Compound; Symmetry; Method; Remark; Result
tetragonal CrPt6Sn; P4/mmm; r2SCAN meta-GGA; -; m(Cr) 3.17 μB
crystalline Ti3Pt electrode on a-HfO2, with 2 O/nm² at the interface; -; r2SCAN with HSE06 band edges; "a learned potential made the glass; doubtful"; EF − Ev at the interface 4.33 eV
triclinic C9H10CoO9; P-1; r2SCAN+U+rVV10; -; "avg. Bader vol. (Co) 9.2 Å3; avg. Bader vol. (H) 3.1 Å3; avg. Bader vol. (C) 8.5 Å3; avg. Bader vol. (O) 16.5 Å3"
monoclinic C4H8Cl4O2Re; C2/c; r2SCAN+rVV10; -; magnetic moment 0.00 Bohr magnetons per atom